{"compound": "ZnCo2O4", "space_group": "Fd-3m", "system": "ion: Zn, by: vacancy", "method": "the learned potential PET-MAD (on structures that it relaxed and DFT didn't)", "Em for Zn vacancy migration (ML potential) [eV]": 0.64, "Zn vacancy migration barrier for 3D diffusion (machine-learning potential) [eV]": 0.64}